Computed values

Formula	Symmetry	System	Theory	Remark	Result
CaYNiTaO6	Pc	(010) surface, against: GaAs	band alignment (HSE06, as a correction to r2SCAN+U)	about 0.4 eV less on a face of like energy	valence-band discontinuity ΔEv seen by holes from GaAs (HSE06 hybrid functional) 2.37 eV
glassy In0.46Ga0.27Zn0.27O1.365	-	-	r2SCAN+rVV10	a learned potential made the glass	harmonic heat capacity at 500 K 0.481 J/g·K; harmonic heat capacity at 600 K 0.495 J/g·K
P4_2/mnm MgF2(101)/P-3m1 CaMg2Sb2(0001)	-	-	r2SCAN+rVV10 with HSE06 band edges	-	Ev(MgF2) - Ev(CaMg2Sb2) -7.18 eV; Ec(MgF2) - Ec(CaMg2Sb2) 1.28 eV
Zr2Ni3Ga	P6_3/mmc	-	r²SCAN	-	optical reflectivity R at 450 nm 59 %; optical reflectivity R at 550 nm 62 %; optical reflectivity R at 633 nm 60 %; optical reflectivity R at 650 nm 60 %
YTiSbO6	P312	-	r²SCAN	-	enthalpy of formation -2.8 eV/atom
Fr2Hg3Cl8	Cm	-	r2SCAN+rVV10	-	EFG tensor eigenvalue Vzz for Fr 13.5 ×10²¹ V/m²; η of the EFG at Fr 0.56
glassy La2O3-HfO2 (30.5 mol% HfO2, balance La2O3)	-	-	r2SCAN+rVV10	a learned potential made the glass	density 6.75 g/cm3
NaLiSeO4	I-4	-	r²SCAN	-	EFG tensor eigenvalue Vzz for Na 1.18 ×10²¹ V/m²; η of the EFG at Na 0.00; magnitude of the Na quadrupole coupling constant 2.97 MHz; highest-frequency Na NQR line 1.49 MHz; EFG tensor eigenvalue Vzz for Li 0.066 ×10²¹ V/m²; η of the EFG at Li 0.00
RbBS2	R-3c	-	r2SCAN+rVV10	-	density 2.51 g/cm3; E_hull (compound itself excluded from the hull) -39 meV atom⁻¹; cohesion energy 4.34 eV/atom
InGaIrO6	P-31c	for T = 300 K	r²SCAN	-	cubic force at classical thermal amplitudes (% of harmonic) 14; percent 4-phonon contribution to τ⁻¹ of heat-carrying phonons 4; off-diagonal contribution to lattice thermal conductivity in percent 3
Cs3ZnCl5	I4/mcm	electrons	HSE06+SOC	-	thermoelectric power (TEP) at room temperature with doping of 1e+18 per cubic centimetre -382 μV/K; thermoelectric power (TEP) at room temperature with doping of 1e+19 per cubic centimetre -194 μV/K; thermoelectric power (TEP) at room temperature with doping of 1e+20 per cubic centimetre -59 μV/K
Y3Zn2Al	P4/mmm	-	r²SCAN	-	abs. cross section per particle volume (small sphere in water, 400–700 nm) 14 μm²/μm³; abs. cross section per particle volume (small sphere in water, 700–1350 nm) 4.6 μm²/μm³
SrGeIrO6	P-31c	for T = 300 K	r²SCAN	-	Λ_median of heat-carrying phonons 33 nm; median velocity of the phonons responsible for heat conduction 2.7 km s⁻¹; κ-weighted median phonon relaxation time 13 ps
glassy MgO-doped SiO2 (24 mol% MgO)	-	-	r2SCAN+rVV10	a learned potential made the glass; this method failed its lab check; its conductivities tend to be low	Allen–Feldman thermal conductivity κAF at T = 100 K 0.460 W m⁻¹ K⁻¹; Allen–Feldman thermal conductivity κAF at T = 150 K 0.649 W m⁻¹ K⁻¹; Allen–Feldman thermal conductivity κAF at T = 200 K 0.780 W m⁻¹ K⁻¹; Allen–Feldman thermal conductivity κAF at T = 250 K 0.873 W m⁻¹ K⁻¹; Allen–Feldman thermal conductivity κAF at T = 400 K 1.03 W m⁻¹ K⁻¹; Allen–Feldman thermal conductivity κAF at T = 500 K 1.09 W m⁻¹ K⁻¹
PuF3	P63/mmc	-	HSE	-	calculated direct band gap 3.74 eV
Ti6GaSb	Pm-3	-	GGA-PBEsol	-	magnetic moment per atom 0.0 μ_B/atom
NaBa2ReO6	Fm-3m	(110) facet, top layer 2 O, then NaBa2ReO2, from the bulk band edges	r²SCAN	-	surface electron affinity χ 3.5 eV
CuNiTe3	Cmc2_1	-	r²SCAN	-	inverse volume compressibility 62.8 GPa
C9H8BrNO2	P-1	2 GPa	r2SCANh	-	calculated bandgap energy 2.5 eV
Zr4TiSiSb2	I4/mcm	-	r²SCAN	-	real part of the dielectric constant at a wavelength of 633 nm 0.31; Im(ε) at 633 nm 15
RhBi2	P-1	holes	HSE06+SOC	-	thermoelectric power (TEP) at 900 K with doping of 1e+18 per cubic centimetre 7 μV/K; thermoelectric power (TEP) at 900 K with doping of 1e+19 per cubic centimetre 8 μV/K; thermoelectric power (TEP) at 900 K with doping of 1e+20 per cubic centimetre 12 μV/K; thermoelectric power (TEP) at 900 K with doping of 1e+21 per cubic centimetre 40 μV/K
Ag2CdGeSeTe3	Cm	-	HSE	-	calculated minimum direct energy gap 0.574 eV
La5InSn2	I4/mcm	-	r²SCAN	-	intraband plasma frequency 1.79 eV; rms Fermi velocity ⟨v_F²⟩^(1/2) 2.62 ×10⁵ m/s; resistivity–mean free path product (ρλ) 45.8 ×10⁻¹⁶ Ω m²; minimum unscreened plasma frequency 1.43 eV; largest principal plasma frequency 2.35 eV; ρλ along the most favorable axis 29.5 ×10⁻¹⁶ Ω m²
La2Ag3In4Al	P-4m2	-	r²SCAN	-	DOS at EF 0.44 per eV per atom
CdSbS2Br	C2/m	(101) facet, top layer S, then S and Br	r²SCAN	-	specific surface energy 0.2 J/m^2
Sc3TiO2	P6_3/mmc	6 GPa	vdW-DF2	-	average DOS within approximately ±0.4 eV of the Fermi level 0.718 states/eV per atom
NpSi	P21/m	+4.5% biaxial strain in the (100) plane, other dimensions held	LDA	-	calculated bandgap energy 0.0 eV
Zn4TaNbN6	Cm	-	r2SCAN+D3(BJ)-ATM	-	ε(0) 13
ErTiGe	P4/nmm	-	r²SCAN	-	interband ε2 at 0.5 eV 18; interband ε2 at 0.75 eV 17; interband ε2 at 1 eV 18; interband ε2 at 1.25 eV 21; interband ε2 at 1.5 eV 19; interband ε2 at 2 eV 18
SrLaRh	P3m1	-	r2SCAN+rVV10	-	magnitude of the La quadrupole coupling constant 4.26 MHz; highest-frequency La NQR line 0.912 MHz; EFG tensor eigenvalue Vzz for Rh -1.45 ×10²¹ V/m²; η of the EFG at Rh 0.00
Ca2Cu6Pt7AuO24	P-1	-	r2SCAN+U	the magnetic order is undecided	saturation magnetic polarisation Js 0.08 T
Lu2AsBi	R-3m	biaxially strained by -1.2% in the (0001) plane	GGA-PBEsol	without LO-TO splitting	highest Γ-point phonon frequency 178 cm-1